DFT results

When Cs<sub>2</sub>AgCeCl<sub>6</sub> (Fm-3m) is calculated with r2SCAN+U, the magnetic moment per formula unit is 1.0 μB. When MnWB<sub>4</sub> (Immm) is calculated with DFT-HSE06 (remark: another spin order may be lower), the magnetic moment is 4.55 μB per formula unit. When CaGa<sub>2</sub>S<sub>4</sub> (Cccm) is calculated with DFT-r2SCAN, the magnetic moment is 0.00 μB/formula unit. We ran DFT-PBEsol on CsCl-type YIr and found that its total magnetic moment is 0.00 μB/formula unit. When 2H-VSe<sub>2</sub> (P6<sub>3</sub>/mmc) is calculated with r2SCAN+D3(BJ)+SOC (remark: other calculations of this phase find no net moment), the net magnetic moment is 1.00 μB per formula unit. We ran DFT-r2SCAN on TaCo<sub>4</sub>Cu (F-43m) and found that its total magnetic moment is 5.62 μB/formula unit. We ran DFT-r2SCAN on Ti<sub>6</sub>In<sub>2</sub>N (P-3m1) and found that its net magnetic moment is 0.00 μB per formula unit. We ran DFT-r2SCAN on Sr<sub>2</sub>WO<sub>4</sub>S (Pbcm) and found that its total magnetic moment is 0.00 μB per formula unit.